Calculated properties

We ran r2SCAN on TiO2 (C2/m) and found that its unit cell volume (Z = 28) is 981.1 Å³.

When CsRbCl2 (R-3m) is calculated with PBE+D3, the unit cell volume (hexagonal axes) is 503.1 Å³ and the number of formula units Z is 3.

We ran PBEsol on CsKLi2ZrSe4 (P2) and found that its unit cell volume is 266.7 Å³ and its number of formula units Z is 1.

When Cs3Ho2F9 (P6_3/mmc) is calculated with HSE06, the unit cell volume is 682.4 Å³ and the number of atoms in the cell is 28.